* Ti2Ru3Sb2 (R3m): DFT (r2SCAN) isochoric heat capacity CV at T = 50 K 32.2 J/(mol K), isochoric heat capacity CV at T = 100 K 96.6 J/(mol K), isochoric heat capacity CV at T = 200 K 147.7 J/(mol K), isochoric heat capacity CV at T = 298 K 161.7 J/(mol K), isochoric heat capacity CV at T = 600 K 171.5 J/(mol K), isochoric heat capacity CV at T = 1000 K 173.6 J/(mol K)
* YAu2 (I4/mmm): DFT (r2SCAN) isochoric heat capacity CV at T = 50 K 41.7 J/(mol K), isochoric heat capacity CV at T = 100 K 62.1 J/(mol K), isochoric heat capacity CV at T = 200 K 71.1 J/(mol K), isochoric heat capacity CV at T = 298 K 73.2 J/(mol K), isochoric heat capacity CV at T = 600 K 74.4 J/(mol K), isochoric heat capacity CV at T = 1000 K 74.7 J/(mol K)
* double perovskite NaNd2IrO6: DFT (r2SCAN) isochoric heat capacity CV at T = 50 K 38 J/(mol K), isochoric heat capacity CV at T = 100 K 90 J/(mol K), isochoric heat capacity CV at T = 200 K 163 J/(mol K), isochoric heat capacity CV at T = 298 K 199 J/(mol K), isochoric heat capacity CV at T = 600 K 234 J/(mol K), isochoric heat capacity CV at T = 1000 K 244 J/(mol K)
* CuInSeS (Cc): DFT (r2SCAN) isochoric heat capacity CV at T = 50 K 35.2 J/(mol K), isochoric heat capacity CV at T = 100 K 64.4 J/(mol K), isochoric heat capacity CV at T = 200 K 87.2 J/(mol K), isochoric heat capacity CV at T = 298 K 93.6 J/(mol K), isochoric heat capacity CV at T = 600 K 98.0 J/(mol K), isochoric heat capacity CV at T = 1000 K 99.2 J/(mol K)
* CrTeS (P3m1): r2SCAN+rVV10 isochoric heat capacity CV at T = 50 K 23.1 J/(mol K), isochoric heat capacity CV at T = 100 K 44.7 J/(mol K), isochoric heat capacity CV at T = 200 K 63.3 J/(mol K), isochoric heat capacity CV at T = 298 K 69.0 J/(mol K), isochoric heat capacity CV at T = 600 K 73.2 J/(mol K), isochoric heat capacity CV at T = 1000 K 74.4 J/(mol K)
* CoNbO4 (C2/m): r2SCAN+U isochoric heat capacity CV at T = 50 K 7.8 J/(mol K), isochoric heat capacity CV at T = 100 K 33.0 J/(mol K), isochoric heat capacity CV at T = 200 K 78.6 J/(mol K), isochoric heat capacity CV at T = 298 K 105.0 J/(mol K), isochoric heat capacity CV at T = 600 K 135.0 J/(mol K), isochoric heat capacity CV at T = 1000 K 144.0 J/(mol K)
* IrF4 (Fdd2): DFT (r2SCAN) isochoric heat capacity CV at T = 50 K 21.5 J/(mol K), isochoric heat capacity CV at T = 100 K 49.5 J/(mol K), isochoric heat capacity CV at T = 200 K 83.0 J/(mol K), isochoric heat capacity CV at T = 298 K 100.0 J/(mol K), isochoric heat capacity CV at T = 600 K 117.0 J/(mol K), isochoric heat capacity CV at T = 1000 K 122.0 J/(mol K)
* chalcopyrite CuGaSe2: DFT (r2SCAN) isochoric heat capacity CV at T = 50 K 33.2 J/(mol K), isochoric heat capacity CV at T = 100 K 66.0 J/(mol K), isochoric heat capacity CV at T = 200 K 88.4 J/(mol K), isochoric heat capacity CV at T = 298 K 94.4 J/(mol K), isochoric heat capacity CV at T = 600 K 98.4 J/(mol K), isochoric heat capacity CV at T = 1000 K 99.2 J/(mol K)
* Ca4Bi2Te (I-42d): r2SCAN+rVV10 isochoric heat capacity CV at T = 50 K 79.1 J/(mol K), isochoric heat capacity CV at T = 100 K 134.4 J/(mol K), isochoric heat capacity CV at T = 200 K 162.4 J/(mol K), isochoric heat capacity CV at T = 298 K 168.7 J/(mol K), isochoric heat capacity CV at T = 600 K 172.9 J/(mol K), isochoric heat capacity CV at T = 1000 K 174.3 J/(mol K)
* BaAuO2 (C2/m): DFT (r2SCAN) isochoric heat capacity CV at T = 50 K 31.2 J/(mol K), isochoric heat capacity CV at T = 100 K 52.0 J/(mol K), isochoric heat capacity CV at T = 200 K 75.2 J/(mol K), isochoric heat capacity CV at T = 298 K 85.6 J/(mol K), isochoric heat capacity CV at T = 600 K 95.6 J/(mol K), isochoric heat capacity CV at T = 1000 K 98.4 J/(mol K)
* Ba2BiSbO6 (R-3): DFT (r2SCAN) isochoric heat capacity CV at T = 50 K 64 J/(mol K), isochoric heat capacity CV at T = 100 K 122 J/(mol K), isochoric heat capacity CV at T = 200 K 184 J/(mol K), isochoric heat capacity CV at T = 298 K 212 J/(mol K), isochoric heat capacity CV at T = 600 K 238 J/(mol K), isochoric heat capacity CV at T = 1000 K 245 J/(mol K)
* CrRh3 (Pm-3m): DFT (r2SCAN) isochoric heat capacity CV at T = 50 K 19.2 J/(mol K), isochoric heat capacity CV at T = 100 K 59.2 J/(mol K), isochoric heat capacity CV at T = 200 K 86.8 J/(mol K), isochoric heat capacity CV at T = 298 K 93.6 J/(mol K), isochoric heat capacity CV at T = 600 K 98.0 J/(mol K), isochoric heat capacity CV at T = 1000 K 99.2 J/(mol K)
* TiAl2 (Cmmm): DFT (r2SCAN) isochoric heat capacity CV at T = 50 K 5.1 J/(mol K), isochoric heat capacity CV at T = 100 K 27.3 J/(mol K), isochoric heat capacity CV at T = 200 K 55.5 J/(mol K), isochoric heat capacity CV at T = 298 K 65.1 J/(mol K), isochoric heat capacity CV at T = 600 K 72.3 J/(mol K), isochoric heat capacity CV at T = 1000 K 73.8 J/(mol K)
* Sr2CrVO6 (Fm-3m): r2SCAN+U isochoric heat capacity CV at T = 50 K 28 J/(mol K), isochoric heat capacity CV at T = 100 K 81 J/(mol K), isochoric heat capacity CV at T = 200 K 157 J/(mol K), isochoric heat capacity CV at T = 298 K 196 J/(mol K), isochoric heat capacity CV at T = 600 K 233 J/(mol K), isochoric heat capacity CV at T = 1000 K 243 J/(mol K)
* WN2 (Fd-3m): DFT (r2SCAN) isochoric heat capacity CV at T = 50 K 12.0 J/(mol K), isochoric heat capacity CV at T = 100 K 26.7 J/(mol K), isochoric heat capacity CV at T = 200 K 46.2 J/(mol K), isochoric heat capacity CV at T = 298 K 55.2 J/(mol K), isochoric heat capacity CV at T = 600 K 67.2 J/(mol K), isochoric heat capacity CV at T = 1000 K 71.7 J/(mol K)
* Dy3Ni6Ga2 (Im-3m): DFT (r2SCAN) isochoric heat capacity CV at T = 50 K 88 J/(mol K), isochoric heat capacity CV at T = 100 K 188 J/(mol K), isochoric heat capacity CV at T = 200 K 248 J/(mol K), isochoric heat capacity CV at T = 298 K 262 J/(mol K), isochoric heat capacity CV at T = 600 K 271 J/(mol K), isochoric heat capacity CV at T = 1000 K 273 J/(mol K)
* V3Co20B6 (Fm-3m): DFT (r2SCAN) isochoric heat capacity CV at T = 50 K 70 J/(mol K), isochoric heat capacity CV at T = 100 K 276 J/(mol K), isochoric heat capacity CV at T = 200 K 510 J/(mol K), isochoric heat capacity CV at T = 298 K 606 J/(mol K), isochoric heat capacity CV at T = 600 K 690 J/(mol K), isochoric heat capacity CV at T = 1000 K 710 J/(mol K)
* Li3RuO4 (P2/c): DFT (r2SCAN) isochoric heat capacity CV at T = 50 K 10.4 J/(mol K), isochoric heat capacity CV at T = 100 K 45.6 J/(mol K), isochoric heat capacity CV at T = 200 K 114.4 J/(mol K), isochoric heat capacity CV at T = 298 K 150.4 J/(mol K), isochoric heat capacity CV at T = 600 K 184.8 J/(mol K), isochoric heat capacity CV at T = 1000 K 193.6 J/(mol K)
* HgGa4As4Se (R3m): r2SCAN+rVV10 isochoric heat capacity CV at T = 50 K 80 J/(mol K), isochoric heat capacity CV at T = 100 K 156 J/(mol K), isochoric heat capacity CV at T = 200 K 217 J/(mol K), isochoric heat capacity CV at T = 298 K 234 J/(mol K), isochoric heat capacity CV at T = 600 K 245 J/(mol K), isochoric heat capacity CV at T = 1000 K 248 J/(mol K)
* Fe11O12 (P-1): r2SCAN+U isochoric heat capacity CV at T = 50 K 55 J/(mol K), isochoric heat capacity CV at T = 100 K 196 J/(mol K), isochoric heat capacity CV at T = 200 K 391 J/(mol K), isochoric heat capacity CV at T = 298 K 474 J/(mol K), isochoric heat capacity CV at T = 600 K 545 J/(mol K), isochoric heat capacity CV at T = 1000 K 564 J/(mol K)
* FeSc(AsO4)2 (I-4m2): r2SCAN+U isochoric heat capacity CV at T = 50 K 28 J/(mol K), isochoric heat capacity CV at T = 100 K 90 J/(mol K), isochoric heat capacity CV at T = 200 K 174 J/(mol K), isochoric heat capacity CV at T = 298 K 217 J/(mol K), isochoric heat capacity CV at T = 600 K 270 J/(mol K), isochoric heat capacity CV at T = 1000 K 288 J/(mol K)
* BaAs2O6 (P63/mcm): DFT (r2SCAN) isochoric heat capacity CV at T = 50 K 25.2 J/(mol K), isochoric heat capacity CV at T = 100 K 59.4 J/(mol K), isochoric heat capacity CV at T = 200 K 119.7 J/(mol K), isochoric heat capacity CV at T = 298 K 158.4 J/(mol K), isochoric heat capacity CV at T = 600 K 203.4 J/(mol K), isochoric heat capacity CV at T = 1000 K 216.0 J/(mol K)
* CaB12H12 (C2/c): DFT (r2SCAN) isochoric heat capacity CV at T = 50 K 32 J/(mol K), isochoric heat capacity CV at T = 100 K 57 J/(mol K), isochoric heat capacity CV at T = 200 K 125 J/(mol K), isochoric heat capacity CV at T = 298 K 220 J/(mol K), isochoric heat capacity CV at T = 600 K 410 J/(mol K), isochoric heat capacity CV at T = 1000 K 510 J/(mol K)
* antiperovskite Ca3BiN (Pm-3m): DFT (r2SCAN) isochoric heat capacity CV at T = 50 K 34.5 J/(mol K), isochoric heat capacity CV at T = 100 K 71.5 J/(mol K), isochoric heat capacity CV at T = 200 K 103.5 J/(mol K), isochoric heat capacity CV at T = 298 K 114.0 J/(mol K), isochoric heat capacity CV at T = 600 K 122.0 J/(mol K), isochoric heat capacity CV at T = 1000 K 123.5 J/(mol K)